Sc4CuAu3 (R-3m) by r2SCAN → N_3d(EF) of Sc in states/(eV·Sc atom) 0.74, N_3d(EF) of Cu in states/(eV·Cu atom) 0.10, N_5d(EF) of Au in states/(eV·Au atom) 0.087
tetragonal ScTi2Co3 (P4/mmm) by r2SCAN → bulk modulus B 141 GPa
rhombohedral Ba3Mn2IrO9 (R-3m) by r2SCAN+U → net magnetization 0.0 μB per atom
Bi3Mn4O12(NO3) (P312) by r2SCAN+U+rVV10 → d ln M/d ln V 0.24, B 93.5 GPa
1L-ZrNBr/1L-MoSi2N4 by r2SCAN+rVV10 → interface binding energy 17.21 meV Å⁻², interlayer spacing 3.381 Å, interlayer dipole step 0.022 eV
PtPdSi4 (P4/mmm), at 15 GPa by PBEsol → frequency of the lowest Γ-point optical mode (negative values denote imaginary frequencies) 80.21 cm^-1
hexagonal Y3CuSiS7 (P63) by r2SCAN → F_vib(50 K) 42 meV atom⁻¹, F_vib(100 K) 39 meV atom⁻¹, F_vib(200 K) 25 meV atom⁻¹, F_vib(298 K) 1 meV atom⁻¹, F_vib(600 K) -114 meV atom⁻¹, F_vib(1000 K) -325 meV atom⁻¹
orthorhombic Li2Sr2Ge3 (Cmcm) by r2SCAN → mean imaginary dielectric constant ε₂ due to interband transitions at wavelengths of 800 to 2500 nm 13
rhombohedral TeSe2 (R-3m) by r2SCAN+D3(BJ) → frequency of the lowest Γ-point optical mode (negative values denote imaginary frequencies) 75.54 cm^-1
tetragonal strontium lanthanum gallate (I4mm) by r2SCAN (remark: signs depend on the cell's orientation) → electronic contribution to the Pockels coefficient r33 -0.40 pm/V, electronic contribution to the Pockels coefficient r51 0.42 pm/V, electronic contribution to the Pockels coefficient r13 0.44 pm/V
orthorhombic CoSnO4 (Pbcn) by r2SCAN+U → density 6.23 g/cm³, decomposition energy (negative if stable) 101 meV atom⁻¹
orthorhombic germanium oxide (Pna21) by r2SCAN (remark: signs depend on the cell's orientation) → piezoelectric strain constant d15 -9.0 pC/N, piezoelectric strain constant d24 -5.1 pC/N, piezoelectric strain constant d31 5.2 pC/N, piezoelectric strain constant d32 -8.2 pC/N, piezoelectric strain constant d33 8.7 pC/N
rhombohedral Ta3Mo4 (R-3m) by r2SCAN → N(EF) with SOC 0.45 per eV per atom
NaGeI3 (P21/m) by r2SCAN+rVV10 → E_f -0.7 eV per atom
Nb2C (P-3m1), (0001) surface by r2SCAN → specific surface energy 2.6 J/m²
triclinic In4SiGe3O14 (P1) by r2SCAN (remark: doubtful: the cell isn't fully relaxed) → effective mass of electrons 0.29 m₀
non-crystalline Co-P-B (24 at.% P and 10 at.% B, balance Co) by r2SCAN (remark: a learned potential made the glass) → density 7.593 g/cm³, ⟨CN⟩ 11.135, average bond length 2.404 Å, energy of formation from the elements -0.174 eV per atom
hexagonal Sc3RhAl3Si2 (P-62m) by r2SCAN → free-carrier plasma frequency 2.8 eV, Fermi velocity vF (rms) 0.41 ×10⁶ m/s, Allen–Dynes logarithmically averaged phonon energy 24 meV, root-mean-square phonon energy ħω_2 weighted by electron–phonon coupling 27 meV, Eliashberg function moment 2∫ω α²F(ω) dω 220 meV², phonon energy ħω where cumulative λ(ω) reaches λ/2 23 meV
TiMn2Rh (P4/mmm) by r2SCAN → E_f -0.4 eV per atom
Sc6Ir5Al (Immm) by r2SCAN → Sc 3d PDOS per atom integrated over occupied states 1.9, normalized first moment of the occupied Sc 3d projected density of states about EF -2.87 eV, Ir 5d PDOS per atom integrated over occupied states 8.1, normalized first moment of the occupied Ir 5d projected density of states about EF -3.14 eV, Al 3p PDOS per atom integrated over occupied states 2.5, normalized first moment of the occupied Al 3p projected density of states about EF -2.88 eV
trigonal RbHg2UCl6 (P-3m1) by r2SCAN+rVV10 shifted to the HSE06 gap → refractive index for 589 nm light polarised normal to the c axis 1.99, RI at 589 nm (along c) 2.01
tetragonal Au2AsBi (I-42d) by r2SCAN → E_f 0.1 eV per atom
monoclinic Li2CeFeH8 (P2/m) by r2SCAN → percentage of solar radiation absorbed by an opaque slab 82 %, T_lum (film thickness 10 nm) 81 %, width of the photon-energy range with hyperbolic dispersion 0.00 eV, mean imaginary dielectric constant ε₂ due to interband transitions at wavelengths of 800 to 2500 nm 0.81
K2PdF4 (C2/m) by r2SCAN → bulk modulus B 31 GPa
orthorhombic Zr5Sb (Cmmm) by r2SCAN → N(EF) with SOC 1.13 per eV per atom
tetragonal YScGa6 (P4/mmm) by r2SCAN → cell length a 4.164 Å, c lattice constant 8.316 Å, density 6.359 g/cm³, average distance from each atom to its closest neighbor 2.900 Å
rhombohedral B3N2Sb (R32) by rev-vdW-DF2 → frequency of the lowest Γ-point optical mode (negative values denote imaginary frequencies) -135.4 cm^-1
rhombohedral Mn2NiPtSb2 (R3m) by r2SCAN → bulk modulus B 114 GPa
NiGe(212)/Ge(001) interface with Sn substituted for Ge, 1.55×10¹⁴ per cm² by r2SCAN (remark: the Fermi level reaches a band edge; an idealized interface; this method failed its lab check) → electron Schottky barrier height 0.33 eV, ΦBp 0.03 eV
trigonal Pd3Sb2S8 (P-3m1) by r2SCAN+SOC (remark: doubtful: it includes the strain energy of another functional's geometry) → E_f -0.2 eV per atom
trigonal CaCu2S2 (P-3m1), F replacing S by r2SCAN with HSE06 band edges → zero-phonon line energy E_ZPL for capture of a hole by the defect with charge -1 1.54 eV, Franck–Condon relaxation energy on hole trapping by the -1 charge state 0.51 eV, average phonon energy for hole capture in charge state -1 21 meV, Huang–Rhys factor S (lower bound, hole capture, q = -1) 24.0, classical barrier for nonradiative hole capture in charge state -1 0.51 eV, PL band maximum ħω_max for radiative capture of a VBM hole in charge state -1 1.02 eV
orthorhombic Ac2NI2Cl (Ibam), at 300 K by r2SCAN+rVV10 → intragranular κ_lat along the a axis (grain size 100 nm) 0.87 W/mK, phonon thermal conductivity in the b direction inside one 100 nm grain 0.55 W/mK, lattice contribution to the thermal conductivity along c within one grain of size 100 nm 2.4 W/mK